Simulation summary

NaMgSb (space group P4/nmm), temperature: 900, bands: hse06, carriers: holes, doping: 19
functional: AMSET without the carriers' screening of phonons (r2SCAN's bands fitted to HSE06's, with spin-orbit coupling)
Seebeck coefficient with 10¹⁹ holes per cm³ at 900 K by AMSET: 497 μV/K
peak power factor with holes at 900 K by AMSET: 17.9 μW/(cm K²)
peak power factor with holes at 900 K by AMSET along the best axis: 26.1 μW/(cm K²)
ratio of the best axis's peak power factor with holes at 900 K by AMSET to the worst axis's at that doping: 15.7
peak figure of merit with holes at 900 K for an assumed lattice: 0.85